First-principles data

r²SCAN+rVV10 with HSE06 band edges gives Cmc21 Ge2ON2(110) on Cm InGa3N4(010) [wurtzite (11-20)] a barrier height for holes going from Ge2ON2 to InGa3N4 of -1.48 eV and a barrier height for electrons going from InGa3N4 to Ge2ON2 of 0.79 eV. r²SCAN+rVV10 shifted to the HSE06 gap gives cubic Rb2AgLuCl6 in Fm-3m, no. 225 a direct absorption onset at α = 10 μm⁻¹ of 5.96 eV, an absorption coefficient at 589 nm from direct transitions of 0.00 per μm and a limiting efficiency of a 0.5-micrometre-thick solar cell based on the direct absorption spectrum of 0.0 %.